First-principles data

Q: What does LC-ωPBE give for Ba2LaFeO6 (Fm-3m) (remark: not the ground state)?
A: The total magnetic moment is 3.0 μB/formula unit.

Q: What does HSE06 give for tetragonal TmNi2P2 (#139) (remark: other calculations of this phase find no net moment)?
A: The total magnetic moment is 1.31 μB/formula unit.